crystal, case, method, remark, result
"(001)-oriented IrSi contact on (111)-oriented silicon, with carbon substituted for silicon at the interface", incorporated dose: 1.3x10^14 at/cm2, HSE06, another sort of site lies lower; the contact is strongly strained; an idealized interface; the same calculation in r2SCAN failed its lab check, impurity energy at the interface relative to the Si interior -0.68 eV; segregation energy from bulk IrSi -3.44 eV; dopant energy difference (IrSi interior minus Si interior) 2.75 eV
In0.25Ga0.75N/GaN(0001) heterostructure with an interfacial N atom replaced by Bi, incorporated dose: 0.95x10^14 at/cm2, r²SCAN, -, segregation energy from bulk GaN -1.01 eV; segregation energy from bulk In0.25Ga0.75N 0.05 eV
La in place of Co at the interface of CoSi2(110) on Si(110), 1.59×10¹⁴ per cm², r²SCAN, another sort of site lies lower; the contact is strongly strained; a lone dopant may differ; an idealized interface; this method failed its lab check, segregation energy from bulk CoSi2 -2.56 eV
Sn substituting for Ga at the Au(001)/GaAs(001) interface, incorporated dose: 1.56x10^14 at/cm2, r²SCAN, the reference site may not be converged; a lone dopant may differ; an idealized interface; this method failed its lab check on Si and Ge, segregation energy from bulk GaAs -1.29 eV
S substituting for As at the Ag(110)/GaAs(110) interface, incorporated dose: 0.73x10^14 at/cm2, r²SCAN, the reference site may not be converged; an idealized interface; this method failed its lab check on Si and Ge, segregation energy from bulk GaAs -0.82 eV
Sc in place of Mo at the interface of MoSi2(110) on Si(001), 1.12×10¹⁴ per cm², r²SCAN, another sort of site lies lower; a nearly equal site gives another shift; an idealized interface; this method failed its lab check, segregation energy from bulk MoSi2 -1.05 eV; change in n-type Schottky barrier height (doped − undoped) -0.12 eV
Pt substituting for Ti at the TiC(111)/4H-SiC(000-1) interface, incorporated dose: 3.05x10^14 at/cm2, r²SCAN, a lone dopant may differ; an idealized interface; this method failed its lab check on Si and Ge, segregation energy from bulk TiC -0.65 eV; change in n-type Schottky barrier height (doped − undoped) 0.96 eV
Pd_W at the WSi2(110)/Si(111) interface, incorporated dose: 1.95x10^14 at/cm2, HSE06, another sort of site lies lower; the contact is strongly strained; an idealized interface; the same calculation in r2SCAN failed its lab check, segregation energy from bulk WSi2 -1.28 eV
"(010)-oriented ZrSi2 contact on (001)-oriented silicon, with germanium substituted for silicon at the interface", incorporated dose: 1.69x10^14 at/cm2, r²SCAN, the contact is strongly strained; an idealized interface; this method failed its lab check, impurity energy at the interface relative to the Si interior -0.04 eV; segregation energy from bulk ZrSi2 0.05 eV; dopant energy difference (ZrSi2 interior minus Si interior) -0.10 eV
H as an interstitial at the interface of Si0.5Ge0.5 on Si(111), 0.65×10¹⁴ per cm², r²SCAN, the alloy is an ordered stand-in, impurity energy at the interface relative to the Si interior 0.00 eV; segregation energy from bulk Si0.5Ge0.5 -0.01 eV